Task: estimate the DFT (PBEsol) result for cubic TaRu2Ag [Fm-3m, No. 225].
Answer: volume of the conventional unit cell (Z = 4) 243.1 Å³

Task: estimate the DFT (r2SCAN) result for monoclinic BaCoTe3 [P2_1/m, No. 11].
Answer: volume of the conventional unit cell (Z = 4) 629.6 Å³

Q: What does DFT (r2SCAN) give for monoclinic SiS2 [C2/c, No. 15]?
A: The volume of the conventional unit cell (Z = 32) is 2708 Å³.

Q: What does r²SCAN+rVV10 give for triclinic Sm(IO3)3·2H2O [P-1, No. 2]?
A: The volume of the conventional unit cell is 476.1 Å³ and the number of formula units Z is 2.

Q: What does rVV10 give for C8H6Te2 [P21/c]?
A: The volume of the conventional unit cell (32 atoms) is 427.1 Å³.

Task: estimate the hybrid DFT (HSE06) result for kesterite Cu2ZnSnS4.
Answer: volume of the conventional unit cell (16 atoms) 323.5 Å³

Q: What does DFT (r2SCAN) give for orthorhombic K2Ni3S4 [Fddd, No. 70]?
A: The volume of the conventional unit cell (72 atoms) is 1500 Å³.

Q: What does DFT (PBEsol) give for rhombohedral MgCdO2 [R-3m, No. 166]?
A: The volume of the conventional unit cell (hexagonal axes) is 133.8 Å³ and the number of formula units Z is 3.

Task: estimate the PET-OMAD-S (machine-learned potential) result for tetragonal ordered SrSe0.5S0.5 [P4/mmm, No. 123].
Answer: volume of the conventional unit cell (4 atoms) 112.9 Å³

Task: estimate the DFT (PBE) result for tetragonal TaPdGe [P4/nmm, No. 129].
Answer: volume of the conventional unit cell (6 atoms) 103.3 Å³ and volume per atom 17.22 Å³

Task: estimate the PET-MAD-S 1.6 (machine-learned potential) result for orthorhombic Cs2PdF3Br [Amm2, No. 38].
Answer: volume of the conventional unit cell 361.3 Å³ and number of atoms in the cell 14

Task: estimate the DFT (r2SCAN) result for tetragonal ordered AlSb0.5P0.5 [I-42d, No. 122].
Answer: volume of the conventional unit cell 393.0 Å³ and number of atoms in the cell 16

Q: What does rVV10 give for NbO2F [Cc]?
A: The volume of the conventional unit cell is 233.3 Å³ and the number of atoms in the cell is 16.

Task: estimate the rSCAN result for cubic TiP [Fm-3m, No. 225].
Answer: volume of the conventional unit cell (8 atoms) 123.0 Å³ and volume per atom 15.38 Å³

Task: estimate the DFT (r2SCAN) result for tetragonal Ni2Rh4Sn2B [I4/mmm, No. 139].
Answer: volume of the conventional unit cell (Z = 2) 244.6 Å³

Task: estimate the r²SCAN+D3(BJ) result for SnSi4C5 [R3m].
Answer: volume of the conventional unit cell (hexagonal axes) 339.1 Å³ and number of formula units Z 3

Task: estimate the DFT (PBEsol) result for rhombohedral MgScGaO4 [R3m, No. 160].
Answer: volume of the conventional unit cell (hexagonal axes, 21 atoms) 236.1 Å³

Q: What does Hartree-Fock give for rhombohedral In3Ga2B2P7 [R3m, No. 160]?
A: The volume of the conventional unit cell (hexagonal axes) is 880.2 Å³ and the number of formula units Z is 3.

Q: What does HISS give for BeZn3SeTe3 [Cm]?
A: The volume of the conventional unit cell is 406.9 Å³, the number of atoms in the cell is 16 and the volume per atom is 25.43 Å³.

Task: estimate the PET-OMAD-S (machine-learned potential) result for monoclinic TaNb2W3C5 [Cm, No. 8].
Answer: volume of the conventional unit cell 246.8 Å³, number of atoms in the cell 22 and volume per atom 11.22 Å³

Task: estimate the DFT-LDA result for trigonal Mg2CdHgTe4 [P3m1, No. 156].
Answer: volume of the conventional unit cell 260.7 Å³, number of formula units Z 1 and volume per atom 32.59 Å³

Task: estimate the PET-OMat-S (machine-learned potential) result for tetragonal Yb2SeS [P4/mmm, No. 123].
Answer: volume of the conventional unit cell 84.76 Å³ and number of formula units Z 1

Q: What does DFT (PBEsol) give for tetragonal TiRu2Ni [P4/mmm, No. 123]?
A: The volume of the conventional unit cell is 51.67 Å³, the number of formula units Z is 1 and the volume per atom is 12.92 Å³.

Q: What does PET-OMAD-S (machine-learned potential) give for Ba6N2BiSb [P-6m2]?
A: The volume of the conventional unit cell is 327.2 Å³ and the number of formula units Z is 1.